triclinic C12H34N2Nd2O26P4 (P-1) | HSE06 (remark: 4f levels left out) | calculated band gap: 5.60 eV
monoclinic strontium stannate (C2/m) | HSE06 | calculated band gap: 3.90 eV [experiment: SrSnO3 (Pnma): band gap = 4.0 eV (approximate value)]
MoSeTe (Pnnm), sheet, 3 layers | HSEsol | calculated band gap: 1.43 eV
rhombohedral ordered Ba0.5Ca0.5Se (R3m) | HSE06 | calculated band gap: 2.83 eV
PdF4 (P2/c) | HSE06 | calculated band gap: 3.11 eV
monoclinic AuAsTe4 (C2/m), (010) surface plane, t_film = 6.3 Å | BLYP (remark: doubtful: the gap is so narrow that the bands may be crossed or inverted) | calculated band gap: 0.04 eV
hexagonal SrGa3Al9O19 (P63/mmc) | HSE06 | calculated band gap: 5.32 eV
Sc3VC2P2 (P-3m1) | GGA-PBEsol | calculated band gap: 0.00 eV